First-principles data

Compound, Symmetry, Theory, Result
tetragonal HgIn2S4, P-42c, r2SCAN, net moment per formula unit 0.00 μB
monoclinic K2Cu2(SeO3)3, C2/m, r²SCAN+U, total spin moment 0.00 μB per formula unit
orthorhombic SrLuAuTe3, Cmcm, r²SCAN+rVV10, net moment 0.00 μB per formula unit
rhombohedral Li4Ni3ScO8, R-3m, r2SCAN, total spin moment 3.00 μB per formula unit